First-principles data

1. tetragonal magnesium gallate (MgGa₂O₄) in No. 91: DFT (r2SCAN) constant-volume heat capacity at 50 K 9.1 J/(mol K), constant-volume heat capacity at 100 K 37.8 J/(mol K), constant-volume heat capacity at 200 K 94.5 J/(mol K), constant-volume heat capacity at 298 K 126.7 J/(mol K), constant-volume heat capacity at 600 K 159.6 J/(mol K), constant-volume heat capacity at 1000 K 168.7 J/(mol K)
2. monoclinic Ta₄CN in No. 12: DFT (r2SCAN) constant-volume heat capacity at 50 K 28.8 J/(mol K), constant-volume heat capacity at 100 K 69.6 J/(mol K), constant-volume heat capacity at 200 K 103.8 J/(mol K), constant-volume heat capacity at 298 K 121.8 J/(mol K), constant-volume heat capacity at 600 K 141.0 J/(mol K), constant-volume heat capacity at 1000 K 146.4 J/(mol K)
3. Ba3Hf2VO9 in C2/m: r²SCAN+U constant-volume heat capacity at 50 K 61 J/(mol K), constant-volume heat capacity at 100 K 152 J/(mol K), constant-volume heat capacity at 200 K 260 J/(mol K), constant-volume heat capacity at 298 K 309 J/(mol K), constant-volume heat capacity at 600 K 354 J/(mol K), constant-volume heat capacity at 1000 K 366 J/(mol K)
4. CsNiI3 in P63/mmc: r²SCAN+U+rVV10 constant-volume heat capacity at 50 K 81.5 J/(mol K), constant-volume heat capacity at 100 K 109.5 J/(mol K), constant-volume heat capacity at 200 K 120.5 J/(mol K), constant-volume heat capacity at 298 K 123.0 J/(mol K), constant-volume heat capacity at 600 K 124.0 J/(mol K), constant-volume heat capacity at 1000 K 124.5 J/(mol K)
5. monoclinic strontium tellurite (SrTeO₃) in No. 14: DFT (r2SCAN) constant-volume heat capacity at 50 K 28.0 J/(mol K), constant-volume heat capacity at 100 K 58.5 J/(mol K), constant-volume heat capacity at 200 K 87.5 J/(mol K), constant-volume heat capacity at 298 K 101.5 J/(mol K), constant-volume heat capacity at 600 K 117.0 J/(mol K), constant-volume heat capacity at 1000 K 122.0 J/(mol K)
6. monoclinic lithium strontium rhenium nitride (LiSr₂ReN₄) in No. 11: DFT (r2SCAN) constant-volume heat capacity at 50 K 32.8 J/(mol K), constant-volume heat capacity at 100 K 75.2 J/(mol K), constant-volume heat capacity at 200 K 126.4 J/(mol K), constant-volume heat capacity at 298 K 152.8 J/(mol K), constant-volume heat capacity at 600 K 183.2 J/(mol K), constant-volume heat capacity at 1000 K 193.6 J/(mol K)
7. Tb3Si2S8I in C2/c: DFT (r2SCAN) constant-volume heat capacity at 50 K 95 J/(mol K), constant-volume heat capacity at 100 K 186 J/(mol K), constant-volume heat capacity at 200 K 273 J/(mol K), constant-volume heat capacity at 298 K 307 J/(mol K), constant-volume heat capacity at 600 K 337 J/(mol K), constant-volume heat capacity at 1000 K 344 J/(mol K)
8. rhombohedral cadmium sulfide (CdS) in No. 160: r²SCAN+rVV10 constant-volume heat capacity at 50 K 17.6 J/(mol K), constant-volume heat capacity at 100 K 30.2 J/(mol K), constant-volume heat capacity at 200 K 42.4 J/(mol K), constant-volume heat capacity at 298 K 46.2 J/(mol K), constant-volume heat capacity at 600 K 49.0 J/(mol K), constant-volume heat capacity at 1000 K 49.6 J/(mol K); vs measured: CdS (greenockite, P63mc): heat capacity = 47.29 J/(mol K) (298 K)
9. hexagonal dihafnium sulfide (Hf₂S) in No. 194: DFT (r2SCAN) constant-volume heat capacity at 50 K 21.3 J/(mol K), constant-volume heat capacity at 100 K 45.3 J/(mol K), constant-volume heat capacity at 200 K 63.9 J/(mol K), constant-volume heat capacity at 298 K 69.3 J/(mol K), constant-volume heat capacity at 600 K 73.5 J/(mol K), constant-volume heat capacity at 1000 K 74.4 J/(mol K)
10. rhombohedral manganese scandium hafnium sulfide (MnSc₂HfS₆) in No. 146: DFT (r2SCAN) constant-volume heat capacity at 50 K 52 J/(mol K), constant-volume heat capacity at 100 K 131 J/(mol K), constant-volume heat capacity at 200 K 204 J/(mol K), constant-volume heat capacity at 298 K 227 J/(mol K), constant-volume heat capacity at 600 K 244 J/(mol K), constant-volume heat capacity at 1000 K 247 J/(mol K)
11. HfSnS4 in P2/m: r²SCAN+rVV10 constant-volume heat capacity at 50 K 37.2 J/(mol K), constant-volume heat capacity at 100 K 78.6 J/(mol K), constant-volume heat capacity at 200 K 122.4 J/(mol K), constant-volume heat capacity at 298 K 136.2 J/(mol K), constant-volume heat capacity at 600 K 145.8 J/(mol K), constant-volume heat capacity at 1000 K 148.2 J/(mol K)
12. orthorhombic barium silver oxide (BaAg₆O₄) in No. 52: DFT (r2SCAN) constant-volume heat capacity at 50 K 117 J/(mol K), constant-volume heat capacity at 100 K 168 J/(mol K), constant-volume heat capacity at 200 K 221 J/(mol K), constant-volume heat capacity at 298 K 245 J/(mol K), constant-volume heat capacity at 600 K 266 J/(mol K), constant-volume heat capacity at 1000 K 272 J/(mol K)
13. monoclinic Sr₆Te₅Se in No. 12: r²SCAN+rVV10 constant-volume heat capacity at 50 K 157 J/(mol K), constant-volume heat capacity at 100 K 250 J/(mol K), constant-volume heat capacity at 200 K 286 J/(mol K), constant-volume heat capacity at 298 K 293 J/(mol K), constant-volume heat capacity at 600 K 298 J/(mol K), constant-volume heat capacity at 1000 K 299 J/(mol K)
14. alpha-BaZn2As2 in Pnma: DFT (r2SCAN) constant-volume heat capacity at 50 K 50.0 J/(mol K), constant-volume heat capacity at 100 K 92.0 J/(mol K), constant-volume heat capacity at 200 K 114.5 J/(mol K), constant-volume heat capacity at 298 K 120.0 J/(mol K), constant-volume heat capacity at 600 K 123.5 J/(mol K), constant-volume heat capacity at 1000 K 124.5 J/(mol K)
15. beta-MgMoO4 in C2/m: DFT (r2SCAN) constant-volume heat capacity at 50 K 18.6 J/(mol K), constant-volume heat capacity at 100 K 47.4 J/(mol K), constant-volume heat capacity at 200 K 88.2 J/(mol K), constant-volume heat capacity at 298 K 109.2 J/(mol K), constant-volume heat capacity at 600 K 135.0 J/(mol K), constant-volume heat capacity at 1000 K 144.0 J/(mol K); vs measured: heat capacity = 26.57 cal/(mol K) (298 K)
16. monoclinic strontium cobalt oxide (Sr₆Co₅O₁₅) in No. 5: r²SCAN+U constant-volume heat capacity at 50 K 81 J/(mol K), constant-volume heat capacity at 100 K 208 J/(mol K), constant-volume heat capacity at 200 K 400 J/(mol K), constant-volume heat capacity at 298 K 504 J/(mol K), constant-volume heat capacity at 600 K 606 J/(mol K), constant-volume heat capacity at 1000 K 632 J/(mol K)